Computed values

| Formula | Space group | Theory | Result |
|---|---|---|---|
| CaLa₂Cu₄Si₄ | Immm | r²SCAN | bulk modulus 92 GPa |
| RhTeBr | P3m1 | r²SCAN+rVV10 | calculated band gap 0.96 eV |
| Ba₃HgTa₂O₉ | P3̄m1 | r²SCAN | volume 14.9 Å³ per atom |
| Ce₂ThS₅ | Pnma | r²SCAN shifted to the HSE06 gap | refractive index at long wavelengths 2.52; electronic permittivity 6.33; refractive index at 589 nm 2.68; birefringence at long wavelengths 0.038; birefringence at 589 nm 0.105; onset of direct absorption at 1 per μm 2.25 eV |